crystal  symmetry  method  result
tetragonal RbCaCl3  I4/mcm  r2SCAN+rVV10  hole mass (in the ab plane) 4.5 m_e; hole mass (along c) 2.1 m_e
orthorhombic ordered CsI0.25Cl0.75  Cmmm  r2SCAN+rVV10  hole mass (along c) 1.3 m_e; hole mass (along a) 14 m_e
triclinic C18H18N4O6  P1  r2SCAN+rVV10  hole mass (along a) 0.91 m_e; hole mass (normal to the ac plane) 42 m_e
monoclinic NaAgZn2Br6  C2/c  r2SCAN+rVV10  hole mass (at 19° from a) 1.8 m_e; hole mass (along b) 6.7 m_e; hole mass (at 19° from the normal to the ab plane) 8.2 m_e
triclinic C26H42Cl4N4O  P1  r2SCAN+rVV10  hole mass (at 3° from b) 27 m_e
triclinic C20H36N4O4P2S4  P-1  r2SCAN+rVV10  hole mass (at 11° from [110]) 2.7 m_e; hole mass (at 7° from [1−10]) 6.1 m_e
TlBi2Cl7  P-1  r2SCAN+rVV10  hole mass (at 14° from b) 1.1 m_e; hole mass (at 18° from [1−11]) 2.1 m_e; hole mass (at 30° from [10−1]) 6.3 m_e
trigonal Rb3ScTa2O8  P-3m1  r²SCAN  hole mass (in the ab plane) 3.4 m_e; hole mass (along c) 3.1 m_e
orthorhombic Pb2Al2Si2O9  Pbcn  r²SCAN  hole mass (along b) 2.4 m_e; hole mass (along c) 3.5 m_e; hole mass (along a) 5.3 m_e
monoclinic Pu(OH)2Br  P2_1/m  r²SCAN  hole mass (along b) 36 m_e
triclinic C7H6ClNO5  P-1  r2SCAN+rVV10  hole mass (at 8° from c) 3.3 m_e; hole mass (at 11° from the normal to the ac plane) 7.9 m_e
trigonal Rb3TlTe2O8  P-3m1  r²SCAN  hole mass (in the ab plane) 2.2 m_e; hole mass (along c) 38 m_e
orthorhombic HfAt2O7  Cmcm  r²SCAN  hole mass (along b) 0.35 m_e; hole mass (along a) 1.8 m_e; hole mass (along c) 8.6 m_e
monoclinic CaSbO2Br  P2_1/m  r²SCAN  hole mass (at 11° from [10−1]) 0.77 m_e; hole mass (along b) 1.2 m_e; hole mass (at 19° from [101]) 1.6 m_e
C16H18O4  P21/c  r2SCAN+rVV10  hole mass (along a) 1.6 m_e; hole mass (along b) 3.8 m_e
trigonal HfZr2Se6  P-31m  r2SCAN+rVV10  hole mass (in the ab plane) 1.5 m_e; hole mass (along c) 0.24 m_e